First-principles data

We ran r²SCAN+rVV10 on Zr2Se3S3 in Pm and found that its average QTAIM charge of Zr is 2.02 e, its average QTAIM charge of Se is -0.79 e and its average QTAIM charge of S is -0.56 e.
We ran r²SCAN on cubic PtInBi in F-43m and found that its average QTAIM charge of Pt is -1.12 e, its average QTAIM charge of In is 0.68 e and its average QTAIM charge of Bi is 0.44 e.
When monoclinic Tl2LaCeS4 in P2/m is calculated with r²SCAN+rVV10, the average QTAIM charge of Tl is 0.60 e, the average QTAIM charge of La is 1.90 e, the average QTAIM charge of Ce is 1.87 e and the average QTAIM charge of S is -1.24 e.
When rhombohedral La3Ni8Ag in R3m is calculated with r²SCAN, the average QTAIM charge of La is 1.21 e, the average QTAIM charge of Ni is -0.42 e and the average QTAIM charge of Ag is -0.27 e.